Ca3Ge2As4 (P2_1/c), V_As, 4e site, x = 0.0, y = 0.56, z = 0.75, in the growth limit that most favours the defect by r²SCAN with HSE06 band edges (remark: further charges may be stable) => formation energy E_f of the defect with charge +1 for a Fermi level at the top of the valence band 0.61 eV, formation energy E_f of the defect with charge 0 for a Fermi level at the top of the valence band 1.79 eV
C8H14ClGaN6S2 (P-1), V_Ga, assuming phase equilibrium with the bulk decomposition products by r²SCAN+rVV10 with HSE06 band edges => formation energy E_f of the defect with charge 0 for a Fermi level at the top of the valence band 3.59 eV, formation energy E_f of the defect with charge -1 for a Fermi level at the top of the valence band 4.38 eV
BaBi2O6 (P-31m), V_O, assuming phase equilibrium with the bulk decomposition products by r²SCAN with HSE06 band edges => formation energy E_f of the defect with charge +2 for a Fermi level at the top of the valence band -1.93 eV, formation energy E_f of the defect with charge +1 for a Fermi level at the top of the valence band -0.17 eV, formation energy E_f of the defect with charge 0 for a Fermi level at the top of the valence band 1.93 eV, formation energy E_f of the defect with charge -1 for a Fermi level at the top of the valence band 4.69 eV, formation energy E_f of the defect with charge -2 for a Fermi level at the top of the valence band 8.00 eV
Ga2TeSe4 (I4/m), Cl_Se, under the most favorable growth conditions for the defect by r²SCAN+rVV10 with HSE06 band edges (remark: further charges may be stable) => formation energy E_f of the defect with charge +1 for a Fermi level at the top of the valence band 0.04 eV, formation energy E_f of the defect with charge -1 for a Fermi level at the top of the valence band 2.82 eV
MgCd7Te8 (F-43m), Mg on Cd's site, site 24g at 0.0 0.25 0.25, in the growth that favours it most by r²SCAN+rVV10 with HSE06 band edges => formation energy E_f of the defect with charge 0 for a Fermi level at the top of the valence band 0.00 eV
thoreaulite (SnTa2O6), Ta_Sn, under the most favorable growth conditions for the defect by r²SCAN with HSE06 band edges (remark: further charges may be stable) => formation energy E_f of the defect with charge +3 for a Fermi level at the top of the valence band -1.39 eV, formation energy E_f of the defect with charge +2 for a Fermi level at the top of the valence band -0.11 eV, formation energy E_f of the defect with charge +1 for a Fermi level at the top of the valence band 2.12 eV
olivine-type Ca2SiSe4, Se_i, under the most favorable growth conditions for the defect by r²SCAN+rVV10 with HSE06 band edges => formation energy E_f of the defect with charge +2 for a Fermi level at the top of the valence band -0.07 eV, formation energy E_f of the defect with charge +1 for a Fermi level at the top of the valence band 0.27 eV, formation energy E_f of the defect with charge 0 for a Fermi level at the top of the valence band 0.91 eV, formation energy E_f of the defect with charge -1 for a Fermi level at the top of the valence band 3.29 eV, formation energy E_f of the defect with charge -2 for a Fermi level at the top of the valence band 5.41 eV
ZrO2 (Pca21), Sn on Zr's site, in the growth that favours it most by r²SCAN with HSE06 band edges (remark: further charges may be stable) => formation energy E_f of the defect with charge 0 for a Fermi level at the top of the valence band 0.62 eV, formation energy E_f of the defect with charge -1 for a Fermi level at the top of the valence band 5.20 eV, formation energy E_f of the defect with charge -2 for a Fermi level at the top of the valence band 9.32 eV
GeSeS (P2_1/c), N_Se, under the most favorable growth conditions for the defect by r²SCAN+rVV10 with HSE06 band edges => formation energy E_f of the defect with charge +1 for a Fermi level at the top of the valence band 4.29 eV, formation energy E_f of the defect with charge 0 for a Fermi level at the top of the valence band 3.37 eV, formation energy E_f of the defect with charge -1 for a Fermi level at the top of the valence band 4.45 eV
ordered CdTe0.5Se0.5 (I-42d), Se_i, under the most favorable growth conditions for the defect by r²SCAN+rVV10 with HSE06 band edges (remark: further charges may be stable) => formation energy E_f of the defect with charge +2 for a Fermi level at the top of the valence band 1.29 eV, formation energy E_f of the defect with charge +1 for a Fermi level at the top of the valence band 1.55 eV, formation energy E_f of the defect with charge 0 for a Fermi level at the top of the valence band 1.75 eV, formation energy E_f of the defect with charge -1 for a Fermi level at the top of the valence band 4.12 eV
Mg2TaN3 (C2/m), Ta_Mg, 2d site at (0, 0.5, 0.5), at the chemical potential limit giving the lowest defect formation energy by r²SCAN with HSE06 band edges (remark: further charges may be stable) => formation energy E_f of the defect with charge +3 for a Fermi level at the top of the valence band -5.06 eV, formation energy E_f of the defect with charge +2 for a Fermi level at the top of the valence band -2.95 eV
Ba2Sr3As4 (P2_1/c), P_As, 4e site, x = 0.4, y = 0.53, z = 0.68, in the growth limit that most favours the defect by r²SCAN+rVV10 with HSE06 band edges (remark: further charges may be stable) => formation energy E_f of the defect with charge +2 for a Fermi level at the top of the valence band 0.27 eV, formation energy E_f of the defect with charge 0 for a Fermi level at the top of the valence band 0.05 eV
Zn7P10 (Fdd2), Ge_P, 16b site (0.05, 0.37, 0.6), under growth conditions most favorable to the defect by r²SCAN with HSE06 band edges => formation energy E_f of the defect with charge +1 for a Fermi level at the top of the valence band 0.54 eV, formation energy E_f of the defect with charge 0 for a Fermi level at the top of the valence band 1.04 eV, formation energy E_f of the defect with charge -1 for a Fermi level at the top of the valence band 1.64 eV
beta-TeO3, Sb_Te, assuming phase equilibrium with the bulk decomposition products by r²SCAN with HSE06 band edges (remark: further charges may be stable) => formation energy E_f of the defect with charge +1 for a Fermi level at the top of the valence band 2.07 eV, formation energy E_f of the defect with charge 0 for a Fermi level at the top of the valence band 1.90 eV, formation energy E_f of the defect with charge -1 for a Fermi level at the top of the valence band 2.93 eV
Ag2VO2(AsO4) (P-1), Sr on Ag's site, site 2i at 0.31 0.6 0.65, in the growth that favours it most by r²SCAN with HSE06 band edges (remark: further charges may be stable) => formation energy E_f of the defect with charge +1 for a Fermi level at the top of the valence band -0.56 eV, formation energy E_f of the defect with charge 0 for a Fermi level at the top of the valence band 1.78 eV
AgHg2AlTe4 (I-42m), Hg_Ag, under the most favorable growth conditions for the defect by r²SCAN+rVV10 with HSE06 band edges => formation energy E_f of the defect with charge +1 for a Fermi level at the top of the valence band -0.49 eV, formation energy E_f of the defect with charge 0 for a Fermi level at the top of the valence band 0.48 eV, formation energy E_f of the defect with charge -1 for a Fermi level at the top of the valence band 2.13 eV
Lu2WO6 (P2/c), O vacancy, site 4g at 0.35 0.03 0.07, in the growth that favours it most by r²SCAN with HSE06 band edges (remark: further charges may be stable) => formation energy E_f of the defect with charge +2 for a Fermi level at the top of the valence band -5.13 eV, formation energy E_f of the defect with charge +1 for a Fermi level at the top of the valence band -1.58 eV, formation energy E_f of the defect with charge 0 for a Fermi level at the top of the valence band 2.14 eV
marcasite-type RuSb2 (Pnnm), O on Sb's site, in the growth that favours it most by r²SCAN with HSE06 band edges (remark: further charges may be stable) => formation energy E_f of the defect with charge +1 for a Fermi level at the top of the valence band 2.64 eV, formation energy E_f of the defect with charge -1 for a Fermi level at the top of the valence band 3.85 eV
CdInAsS (R3m), O_As, under the most favorable growth conditions for the defect by r²SCAN+rVV10 with HSE06 band edges => formation energy E_f of the defect with charge +1 for a Fermi level at the top of the valence band 0.69 eV, formation energy E_f of the defect with charge 0 for a Fermi level at the top of the valence band 1.59 eV, formation energy E_f of the defect with charge -1 for a Fermi level at the top of the valence band 3.19 eV
Mg2NF (I41/amd), V on Mg's site, in the growth that favours it most by r²SCAN with HSE06 band edges => formation energy E_f of the defect with charge +3 for a Fermi level at the top of the valence band -2.35 eV, formation energy E_f of the defect with charge +2 for a Fermi level at the top of the valence band -1.82 eV, formation energy E_f of the defect with charge 0 for a Fermi level at the top of the valence band 2.83 eV, formation energy E_f of the defect with charge -1 for a Fermi level at the top of the valence band 6.41 eV
Mg6TiO8 (Fm-3m), O_i, under the most favorable growth conditions for the defect by r²SCAN with HSE06 band edges => formation energy E_f of the defect with charge +1 for a Fermi level at the top of the valence band 2.11 eV, formation energy E_f of the defect with charge 0 for a Fermi level at the top of the valence band 3.51 eV, formation energy E_f of the defect with charge -1 for a Fermi level at the top of the valence band 7.71 eV, formation energy E_f of the defect with charge -2 for a Fermi level at the top of the valence band 12.52 eV
SrLaAgSe2S (Cmcm), N_Se, under the most favorable growth conditions for the defect by r²SCAN+rVV10 with HSE06 band edges (remark: further charges may be stable) => formation energy E_f of the defect with charge 0 for a Fermi level at the top of the valence band 4.26 eV, formation energy E_f of the defect with charge -1 for a Fermi level at the top of the valence band 4.85 eV
WMoSe4 (P-6m2), Nb on Mo's site, in the growth that favours it most by r²SCAN+rVV10 with HSE06 band edges => formation energy E_f of the defect with charge 0 for a Fermi level at the top of the valence band 0.29 eV, formation energy E_f of the defect with charge -1 for a Fermi level at the top of the valence band 0.38 eV
Ba2Ga6O11 (Pnnm), V_Ba, Wyckoff site 4g, x = 0.03, y = 0.15, z = 0, growth conditions minimizing the defect's E_form by r²SCAN with HSE06 band edges (remark: further charges may be stable) => formation energy E_f of the defect with charge -1 for a Fermi level at the top of the valence band 5.23 eV, formation energy E_f of the defect with charge -2 for a Fermi level at the top of the valence band 6.54 eV